Computed values

DFT-r2SCAN gives rhombohedral CaSc₂HfO₆ (space group R3) a stiffness coefficient c15 of 8.5 GPa.
r2SCAN+U gives monoclinic CrMoF₅ (space group P2₁/c) a stiffness coefficient c46 of 10.1 GPa.
r2SCAN+rVV10 predicts that triclinic C₂₀H₂₄N₂O₁₀ (space group P1̄) has a stiffness coefficient c24 of 2.0 GPa, a stiffness coefficient c25 of -0.2 GPa, a stiffness coefficient c26 of 11.4 GPa, a stiffness coefficient c34 of 9.1 GPa, a stiffness coefficient c35 of 4.6 GPa and a stiffness coefficient c36 of 9.6 GPa.
DFT-r2SCAN predicts that monoclinic LiHgNpO₅ (space group C2/c) has a stiffness coefficient c44 of 14.3 GPa, a stiffness coefficient c55 of 36.2 GPa, a stiffness coefficient c66 of 16.7 GPa, a stiffness coefficient c15 of -19.0 GPa, a stiffness coefficient c25 of -7.3 GPa and a stiffness coefficient c35 of 13.6 GPa.
DFT-r2SCAN gives tetragonal BaLaCuO₂(BO₃) (space group P4bm) a stiffness coefficient c11 of 250 GPa, a stiffness coefficient c12 of 89.2 GPa, a stiffness coefficient c13 of 61.0 GPa, a stiffness coefficient c33 of 165 GPa, a stiffness coefficient c44 of 45.6 GPa and a stiffness coefficient c66 of 68.7 GPa.
DFT-r2SCAN predicts that Sr8Rh2P (space group C2/m) has a stiffness coefficient c44 of 8.6 GPa, a stiffness coefficient c55 of 14.2 GPa, a stiffness coefficient c66 of 16.1 GPa, a stiffness coefficient c15 of -5.1 GPa, a stiffness coefficient c25 of 0.7 GPa and a stiffness coefficient c35 of 1.4 GPa.
DFT-r2SCAN predicts that cubic Cr₃Fe (space group Pm3̄n) has a stiffness coefficient c11 of 291 GPa, a stiffness coefficient c12 of 6.7 GPa and a stiffness coefficient c44 of 89.2 GPa.
r2SCAN+U gives CdVO3 (space group Pnma) a stiffness coefficient c11 of 136 GPa, a stiffness coefficient c12 of 102 GPa, a stiffness coefficient c13 of 58.9 GPa, a stiffness coefficient c22 of 188 GPa, a stiffness coefficient c23 of 73.4 GPa and a stiffness coefficient c33 of 108 GPa.
r2SCAN+rVV10 and r2SCAN predicts that orthorhombic Rb₄Al₂S₅ (space group Pna2₁) has a stiffness coefficient c11 of 40.5 GPa, a stiffness coefficient c12 of 18.5 GPa, a stiffness coefficient c13 of 15.3 GPa, a stiffness coefficient c22 of 41.5 GPa, a stiffness coefficient c23 of 17.6 GPa and a stiffness coefficient c33 of 52.3 GPa.
r2SCAN+rVV10 predicts that orthorhombic Y₂AlTe (space group Cmcm) has a stiffness coefficient c11 of 105 GPa, a stiffness coefficient c12 of 38.9 GPa, a stiffness coefficient c13 of 54.0 GPa, a stiffness coefficient c22 of 134 GPa, a stiffness coefficient c23 of 33.6 GPa and a stiffness coefficient c33 of 109 GPa.
DFT-r2SCAN predicts that Y2SiS5 (space group P21/c) has a stiffness coefficient c46 of 1.2 GPa.
r2SCAN+rVV10 gives triclinic SnBSe₃ (space group P1) a stiffness coefficient c45 of 0.3 GPa, a stiffness coefficient c46 of 3.0 GPa and a stiffness coefficient c56 of -0.9 GPa.
DFT-r2SCAN gives cubic TbZn (space group Pm3̄m) a stiffness coefficient c11 of 92.1 GPa, a stiffness coefficient c12 of 50.0 GPa and a stiffness coefficient c44 of 43.5 GPa.
r2SCAN+rVV10 gives monoclinic BiSb₅ (space group Cc) a stiffness coefficient c44 of 30.0 GPa, a stiffness coefficient c55 of 30.0 GPa, a stiffness coefficient c66 of 32.4 GPa, a stiffness coefficient c15 of -18.9 GPa, a stiffness coefficient c25 of 18.7 GPa and a stiffness coefficient c35 of 0.0 GPa.
r2SCAN+rVV10 predicts that CsSmCdSe3 (space group Cmcm) has a stiffness coefficient c11 of 62.8 GPa, a stiffness coefficient c12 of 15.4 GPa, a stiffness coefficient c13 of 13.4 GPa, a stiffness coefficient c22 of 33.2 GPa, a stiffness coefficient c23 of 10.2 GPa and a stiffness coefficient c33 of 78.0 GPa.
DFT-r2SCAN predicts that orthorhombic Ti₂Co₃Ir₃ (space group Pmmm) has a stiffness coefficient c11 of 356 GPa, a stiffness coefficient c12 of 144 GPa, a stiffness coefficient c13 of 176 GPa, a stiffness coefficient c22 of 307 GPa, a stiffness coefficient c23 of 170 GPa and a stiffness coefficient c33 of 327 GPa.
DFT-r2SCAN predicts that monoclinic V₆P₂N (space group C2/m) has a stiffness coefficient c46 of -3.1 GPa.
DFT-r2SCAN predicts that orthorhombic CeRu₂CP (space group Cmcm) has a stiffness coefficient c11 of 266 GPa, a stiffness coefficient c12 of 133 GPa, a stiffness coefficient c13 of 120 GPa, a stiffness coefficient c22 of 380 GPa, a stiffness coefficient c23 of 126 GPa and a stiffness coefficient c33 of 312 GPa.
r2SCAN+rVV10 gives triclinic C₇H₁₃N₃ (space group P1̄) a stiffness coefficient c44 of 6.2 GPa, a stiffness coefficient c55 of 9.2 GPa, a stiffness coefficient c66 of 5.8 GPa, a stiffness coefficient c14 of 1.8 GPa, a stiffness coefficient c15 of -5.6 GPa and a stiffness coefficient c16 of -2.1 GPa.
DFT-r2SCAN gives monoclinic Ni₄AlGe₃ (space group Cm) a stiffness coefficient c46 of -9.2 GPa.
DFT-r2SCAN predicts that orthorhombic Ta₅Ga (space group Cmmm) has a stiffness coefficient c44 of 98.5 GPa, a stiffness coefficient c55 of 95.6 GPa and a stiffness coefficient c66 of 44.5 GPa.
DFT-r2SCAN gives tetragonal EuRh₂Si₂ (space group I4/mmm) a stiffness coefficient c11 of 245 GPa, a stiffness coefficient c12 of 105 GPa, a stiffness coefficient c13 of 67.6 GPa, a stiffness coefficient c33 of 168 GPa, a stiffness coefficient c44 of 91.1 GPa and a stiffness coefficient c66 of 124 GPa.
DFT-r2SCAN gives AgTeO4 (space group Cccm) a stiffness coefficient c11 of 81.3 GPa, a stiffness coefficient c12 of 59.4 GPa, a stiffness coefficient c13 of 41.5 GPa, a stiffness coefficient c22 of 136 GPa, a stiffness coefficient c23 of 65.3 GPa and a stiffness coefficient c33 of 311 GPa.
DFT-r2SCAN predicts that Sr2Ir4SnGe3 (space group P-4m2) has a stiffness coefficient c11 of 181 GPa, a stiffness coefficient c12 of 111 GPa, a stiffness coefficient c13 of 106 GPa, a stiffness coefficient c33 of 183 GPa, a stiffness coefficient c44 of 53.4 GPa and a stiffness coefficient c66 of 58.9 GPa.